First-principles data

At the r2SCAN+U level, Ba2CoInO5 [P21] (at 300 K) shows a 50% thermal conductivity accumulation frequency of 46 cm-1 and a 90% thermal conductivity accumulation frequency of 137 cm-1. According to r2SCAN meta-GGA, potassium iron disulfide [C2/c, #15] (at 300 K) has a 50% thermal conductivity accumulation frequency of 79 cm-1 and a 90% thermal conductivity accumulation frequency of 219 cm-1. According to r2SCAN+U, ZnNiFe4O8 [R3m, #160] (at 600 K) has a 50% thermal conductivity accumulation frequency of 66 cm-1 and a 90% thermal conductivity accumulation frequency of 156 cm-1. At the r2SCAN+U level, CoSnTeO6 [P-31c, #163] (at 300 K) shows a 50% thermal conductivity accumulation frequency of 70 cm-1 and a 90% thermal conductivity accumulation frequency of 232 cm-1. According to r2SCAN+U, alpha-dicobalt silicate (at 300 K) has a 50% thermal conductivity accumulation frequency of 73 cm-1 and a 90% thermal conductivity accumulation frequency of 179 cm-1. At the r2SCAN meta-GGA level, Ca2Pd3O8 [R-3m, #166] (at 300 K) shows a 50% thermal conductivity accumulation frequency of 81 cm-1 and a 90% thermal conductivity accumulation frequency of 194 cm-1. At the r2SCAN meta-GGA level, MgRh2IrO6 [R3, #146] (at 600 K) shows a 50% thermal conductivity accumulation frequency of 82 cm-1 and a 90% thermal conductivity accumulation frequency of 141 cm-1. At the r2SCAN meta-GGA level, La2ScRhO6 [P2_1/c, #14] (at 600 K) shows a 50% thermal conductivity accumulation frequency of 49 cm-1 and a 90% thermal conductivity accumulation frequency of 163 cm-1. According to r2SCAN meta-GGA, Cu2CdSiSe2S2 [C2, #5] (at 300 K) has a 50% thermal conductivity accumulation frequency of 28 cm-1 and a 90% thermal conductivity accumulation frequency of 56 cm-1. According to r2SCAN meta-GGA, CuGaRhO4 [P4122] (at 600 K) has a 50% thermal conductivity accumulation frequency of 50 cm-1 and a 90% thermal conductivity accumulation frequency of 170 cm-1. According to r2SCAN meta-GGA, Ba2CePtO6 [Fm-3m] (at 600 K) has a 50% thermal conductivity accumulation frequency of 76 cm-1 and a 90% thermal conductivity accumulation frequency of 276 cm-1. According to r2SCAN+U, manganese(II) metasilicate [Pbcn, #60] (at 300 K) has a 50% thermal conductivity accumulation frequency of 125 cm-1 and a 90% thermal conductivity accumulation frequency of 487 cm-1. According to r2SCAN meta-GGA, ScAuGe [F-43m, #216] (at 300 K) has a 50% thermal conductivity accumulation frequency of 43 cm-1 and a 90% thermal conductivity accumulation frequency of 68 cm-1. According to r2SCAN+rVV10, Cu6TaNbTe8 [P-4m2, #115] (at 600 K) has a 50% thermal conductivity accumulation frequency of 31 cm-1 and a 90% thermal conductivity accumulation frequency of 58 cm-1. According to r2SCAN meta-GGA, Ag2ZnGeS4 [Pmn2_1, #31] (at 300 K) has a 50% thermal conductivity accumulation frequency of 28 cm-1 and a 90% thermal conductivity accumulation frequency of 109 cm-1. At the r2SCAN meta-GGA level, La2InSbO7 [Imma, #74] (at 600 K) shows a 50% thermal conductivity accumulation frequency of 56 cm-1 and a 90% thermal conductivity accumulation frequency of 223 cm-1. At the r2SCAN meta-GGA level, CaZr(AsO4)2 [I-4m2, #119] (at 300 K) shows a 50% thermal conductivity accumulation frequency of 81 cm-1 and a 90% thermal conductivity accumulation frequency of 194 cm-1. According to r2SCAN meta-GGA, Cu2ZnHfS4 [I-42m, #121] (at 300 K) has a 50% thermal conductivity accumulation frequency of 37 cm-1 and a 90% thermal conductivity accumulation frequency of 71 cm-1. According to r2SCAN meta-GGA, SrEr2O4 [Pnma, #62] (at 600 K) has a 50% thermal conductivity accumulation frequency of 60 cm-1 and a 90% thermal conductivity accumulation frequency of 151 cm-1. At the r2SCAN meta-GGA level, MgGa2TeO6 [C2/c, #15] (at 300 K) shows a 50% thermal conductivity accumulation frequency of 59 cm-1 and a 90% thermal conductivity accumulation frequency of 163 cm-1. At the r2SCAN meta-GGA level, K2Sn2O3 [I2_13, #199] (at 300 K) shows a 50% thermal conductivity accumulation frequency of 30 cm-1 and a 90% thermal conductivity accumulation frequency of 100 cm-1. According to r2SCAN+rVV10, Mg5Te4Se [P3m1, #156] (at 300 K) has a 50% thermal conductivity accumulation frequency of 38 cm-1 and a 90% thermal conductivity accumulation frequency of 77 cm-1. According to r2SCAN+rVV10, Sc2Te3 [Immm] (at 300 K) has a 50% thermal conductivity accumulation frequency of 46 cm-1 and a 90% thermal conductivity accumulation frequency of 114 cm-1. According to r2SCAN+U, CaMnGeO4 [Pnma, #62] (at 600 K) has a 50% thermal conductivity accumulation frequency of 55 cm-1 and a 90% thermal conductivity accumulation frequency of 152 cm-1. At the r2SCAN+U level, Ni5(SeO3)4Br2 [P-1, #2] (at 600 K) shows a 50% thermal conductivity accumulation frequency of 42 cm-1 and a 90% thermal conductivity accumulation frequency of 190 cm-1. According to r2SCAN meta-GGA, calcite-type aluminium orthoborate [R-3c, #167] (at 600 K) has a 50% thermal conductivity accumulation frequency of 222 cm-1 and a 90% thermal conductivity accumulation frequency of 401 cm-1. At the r2SCAN+rVV10 level, Zn3MnTe4 [P-43m] (at 300 K) shows a 50% thermal conductivity accumulation frequency of 30 cm-1 and a 90% thermal conductivity accumulation frequency of 70 cm-1. According to r2SCAN meta-GGA, rubidium metaarsenite [Pbcm, #57] (at 300 K) has a 50% thermal conductivity accumulation frequency of 49 cm-1 and a 90% thermal conductivity accumulation frequency of 321 cm-1. At the r2SCAN+rVV10 level, boron thiophosphate [I222, #23] (at 300 K) shows a 50% thermal conductivity accumulation frequency of 128 cm-1 and a 90% thermal conductivity accumulation frequency of 265 cm-1. According to r2SCAN meta-GGA, Na4ScSbO6 [C2, #5] (at 300 K) has a 50% thermal conductivity accumulation frequency of 71 cm-1 and a 90% thermal conductivity accumulation frequency of 214 cm-1. According to r2SCAN+rVV10, Sr5Sb3F [I4/mcm, #140] (at 600 K) has a 50% thermal conductivity accumulation frequency of 39 cm-1 and a 90% thermal conductivity accumulation frequency of 115 cm-1. At the r2SCAN+rVV10 level, TlBa3US6 [R-3c, #167] (at 300 K) shows a 50% thermal conductivity accumulation frequency of 28 cm-1 and a 90% thermal conductivity accumulation frequency of 113 cm-1.